crystal, symmetry, theory, electron effective mass for density of states calculations [mₑ], effective density of states in the conduction band at 300 K [cm^-3], splitting between the lowest and second-lowest conduction bands [eV], hole effective mass [mₑ], "m*_DOS,h [mₑ]", effective density of states at the valence band edge at 300 K [cm^-3]
Pb6Se5S, C2/m, r²SCAN+rVV10, 0.38, 5.9e+18, 0.90, 0.15, 0.35, 5.2e+18